First-principles data

Q: What does r²SCAN+rVV10 give for iron-57 Mössbauer spectra of triclinic C20H14ClFeNO2 in P-1?
A: The chemical isomer shift of Fe relative to metallic α-iron is 0.41 mm/s, the electric quadrupole splitting at the iron nucleus is 1.79 mm/s, the EFG Vzz (Fe) is 10.6 ×10²¹ V/m² and the EFG asymmetry parameter η at the Fe site is 0.23.

Q: What does r²SCAN+rVV10 give for iron-57 Mössbauer spectra of monoclinic C12H9Cl5FeN3P3 in P21/m?
A: The chemical isomer shift of Fe relative to metallic α-iron is 0.40 mm/s, the electric quadrupole splitting at the iron nucleus is 1.80 mm/s, the EFG Vzz (Fe) is 10.6 ×10²¹ V/m² and the EFG asymmetry parameter η at the Fe site is 0.31.

Task: estimate the DFT (r2SCAN) result for the 57Fe Mössbauer spectrum of SrFeAl9 in P63/mmc.
Answer: chemical isomer shift of Fe relative to metallic α-iron 0.03 mm/s, electric quadrupole splitting at the iron nucleus -0.15 mm/s, EFG Vzz (Fe) -0.88 ×10²¹ V/m² and EFG asymmetry parameter η at the Fe site 0.00